- α-calcium fluoride, (F_i–Y_Ca) defect complex: HSE (remark: the host may rearrange around Y_Ca–F_i(-2)) net spin moment (charge -2) 0 μB
- orthorhombic CeNi12B6 (space group Cmc2_1): r²SCAN nearest neighbours (Ni–B) 1.98 Å, nearest neighbours (Ce–Ni) 3.03 Å
- EuVO4 (space group I41/a), (001) surface, 8.5 Å film: GGA-PBEsol mean distance to the nearest neighbour 1.817 Å, distance between the film's outermost nuclei 7.430 Å, shortest distance between two atoms 1.682 Å
- ZrB12 on a Ga2AsP(001) substrate: r2SCAN with HSE06 band edges (remark: this method failed its lab check) electron barrier 0.85 eV, hole barrier 0.96 eV
- monoclinic NiMn(PO4)2 (space group P2_1/m): r2SCAN+U bulk over shear modulus 1.29, longitudinal sound speed 6.55 km/s, transverse sound speed 4.05 km/s, mean sound speed 4.47 km/s, Debye temperature 605 K, minimum lattice thermal conductivity 1.7 W/(m K)
- orthorhombic BaSi2 (space group Pnma), at 300 K: r²SCAN median free path (heat carriers) 35 nm, median speed (heat carriers) 2.2 km/s, median lifetime (heat carriers) 15 ps
- C26H40P2 (space group P-1): r2SCAN+rVV10 bulk over shear modulus 2.17, longitudinal sound speed 3.84 km/s, transverse sound speed 2.05 km/s, mean sound speed 2.29 km/s, Debye temperature 334 K, minimum lattice thermal conductivity 1.1 W/(m K)
- tetragonal YCuPH (space group P4/nmm): r²SCAN field gradient Vzz (Y) 4.56 ×10²¹ V/m², field gradient's asymmetry (Y) 0.00, field gradient Vzz (Cu) 0.29 ×10²¹ V/m², field gradient's asymmetry (Cu) 0.00, quadrupole coupling size (Cu) 1.57 MHz, highest NQR line (Cu) 0.783 MHz
- rhombohedral SnAl2C (space group R-3m): MS2 density of states within about 0.2 eV of the Fermi level 0.246 states/eV per atom, mean Fermi velocity 10.21 10⁵ m/s
- tetragonal CaRuCoAs2 (space group I-4m2), (100) slab, film 4.0 angstroms in thickness: HSE net moment 0.2 μB per atom
- rhombohedral Y2ZnAs2Se (space group R3m): r2SCAN+rVV10 density 5.24 g/cm³, cohesive energy 4.47 eV/atom
- orthorhombic Fe6NiRh5 (space group Immm): r²SCAN states at the Fermi level per eV per atom of its element (Fe 3d) 1.08, states at the Fermi level per eV per atom of its element (Ni 3d) 1.51, states at the Fermi level per eV per atom of its element (Rh 4d) 0.27
- monoclinic ordered Al0.5In0.25Ga0.25Se0.5S0.5 (space group Cm), Cm-ordered, unlike-pair fraction 67%: r2SCANh (remark: doubtful: it includes the strain energy of another functional's geometry) energy relative to the Cm order with 0% unlike pairs -8.521 meV/atom
- WAlB (space group Cmcm), electrons: HSE06+SOC Seebeck coefficient at 300 K (doping 1e+18 per cm³) -16 μV/K, Seebeck coefficient at 300 K (doping 1e+19 per cm³) -16 μV/K, Seebeck coefficient at 300 K (doping 1e+20 per cm³) -16 μV/K, Seebeck coefficient at 300 K (doping 1e+21 per cm³) -16 μV/K
- orthorhombic Ba2YGaTe5 (space group Cmc2_1), V_Y: HSE (remark: further charges may be stable) transition level above valence band (+1/-3) 0.82 eV, transition level below conduction band (+1/-3) 0.26 eV
- BaSrO2 (space group R-3m), (10-17) surface: r²SCAN surface energy 0.7 J/m²